First-principles data

We ran PET-OMat-S (machine-learned potential) on Cu1 Ge1 La1 in P63/mmc and found that its unit cell volume is 132.2 Å³, its number of atoms in the cell is 6 and its volume per atom is 22.04 Å³.